First-principles data

At the MACE-MPA-0 (machine-learned potential) level, MnSiO₃ (space group No. 148) shows a unit cell volume (hexagonal axes, 30 atoms) of 299.3 Å³.
According to PBEsol, the Pu-Co compound PuCo₃ (space group No. 166) (remark: doubtful) has a unit cell volume (hexagonal axes, Z = 9) of 479.8 Å³.
At the rev-vdW-DF2 level, TiTaS4 (space group Pmc21) shows a unit cell volume of 232.8 Å³, a number of formula units Z of 2 and a volume per atom of 19.40 Å³.
At the r2SCAN level, SrHgIn3 (space group I4mm) shows a volume of the unit cell of 279.0 Å³ and a number of atoms in the cell of 10.
According to LAK, the potassium tin bromide K₂SnBr₆ (space group No. 128) has a cell volume V (18 atoms) of 589.8 Å³.
At the HSEsol level, the magnesium palladium nitride Mg₂PdN₂ (space group No. 36) shows a unit cell volume (Z = 4) of 219.0 Å³.
At the r2SCAN+rVV10 level, the thallium yttrium selenide TlY₅Se₄ (space group No. 87) shows a conventional cell volume (Z = 2) of 500.0 Å³.
According to r2SCAN, Mg2CdBi2 (space group Pbcn) has a unit cell volume (Z = 4) of 584.0 Å³ and a volume per atom of 29.20 Å³.
At the r2SCAN level, Rb₂Se₂O₇ (space group No. 15) shows a unit-cell volume of 800.4 Å³, a number of formula units Z of 4 and a volume per atom of 18.19 Å³.
At the PBE+D3(BJ) level, In4Ga2Se5S (space group Cm) shows a volume of the conventional unit cell (Z = 2) of 647.7 Å³.
At the r2SCAN level, MgIn2HfO6 (space group R3) shows a unit cell volume (hexagonal axes) of 362.5 Å³ and a number of atoms in the cell of 30.
According to HSE06, CuAlTeS (space group No. 9) has a unit cell volume of 364.2 Å³, a number of atoms in the cell of 16 and a volume per atom of 22.76 Å³.
At the HSE06 level, the nickel silver antimonide Ni₄AgSb (space group No. 12) shows a volume of the unit cell of 156.2 Å³, a number of atoms in the cell of 12 and a volume per atom of 13.02 Å³.
According to HSE06, the lead indium oxide PbIn₁₅O₂₄ (space group No. 2) has a unit-cell volume (Z = 2) of 1058 Å³ and a volume per atom of 13.22 Å³.
According to r2SCAN, the Sc-Co-Ga compound Sc₃CoGa₂ (space group No. 62) has a volume of the unit cell (24 atoms) of 447.4 Å³.
According to r2SCANh, the thallium terbium zinc telluride TlTbZnTe₃ (space group No. 63) has a unit cell volume of 783.8 Å³ and a number of formula units Z of 4.
According to GFN1-xTB (tight binding), the tin silicide Sn₇Si (space group No. 215) has a unit cell volume of 259.7 Å³ and a number of formula units Z of 1.
At the r2SCAN+rVV10 level, ZrGeTe3Se (space group Cmc21) shows a unit cell volume (24 atoms) of 696.0 Å³.
According to r2SCAN+rVV10, the barium copper bismuth arsenide BaCuBiAs (space group No. 139) has a cell volume (16 atoms) of 435.5 Å³.
At the r2SCAN+rVV10 level, SrCa2BiP (space group P4/mmm) shows a unit-cell volume (5 atoms) of 166.8 Å³.
At the r2SCAN+rVV10 level, NdHf3S6 (space group I41/amd) shows a cell volume (80 atoms) of 1766 Å³.
At the r2SCAN level, SrSnF6 (space group R-3m) shows a volume of the unit cell (hexagonal axes) of 329.7 Å³ and a number of atoms in the cell of 24.
According to PET-OMat-S (machine-learned potential), the Hf-In-Zn compound HfIn₂Zn (space group No. 119) has a cell volume (Z = 2) of 166.7 Å³.
At the LDA level, the lithium calcium phosphide LiCaP (space group No. 189) shows a unit cell volume (9 atoms) of 164.4 Å³.
At the r2SCAN level, BeZn₄S₄Se (space group No. 44) shows a cell volume V (Z = 2) of 381.5 Å³.
At the PET-MAD-S 1.6 (machine-learned potential) level, MgHg2SeTe2 (space group P3m1) shows a volume of the unit cell (6 atoms) of 196.8 Å³.
According to LDA, rhombohedral graphite (C) (space group R-3m) (remark: doubtful: the pseudopotential, basis or grid may have caused an error) has a unit-cell volume (hexagonal axes) of 50.19 Å³ and a number of atoms in the cell of 6.
According to MS0, the calcium tin nitride CaSnN₂ (space group No. 166) has a unit-cell volume (hexagonal axes) of 158.0 Å³, a number of formula units Z of 3 and a volume per atom of 13.17 Å³.
According to PBEsol, Zn₂STe (space group No. 115) has a unit cell volume of 93.37 Å³ and a number of formula units Z of 1.
At the r2SCAN level, RbCd₂BO₃Br₂ (space group No. 155) shows a unit cell volume (hexagonal axes) of 739.7 Å³, a number of atoms in the cell of 27 and a volume per atom of 27.40 Å³.
According to BLYP, the Au-Sn-Bi compound AuSn₂Bi (space group No. 123) has a cell volume of 114.3 Å³ and a number of formula units Z of 1.
At the r2SCAN+rVV10 level, cubic pyrochlore Sc₂Ge₂O₇ shows a volume of the unit cell (88 atoms) of 880.9 Å³ and a volume per atom of 10.01 Å³.